First-principles data

[WC] Li₆AsBi (#187) (remark: without LO-TO splitting): ω_max(Γ) = 462 1/cm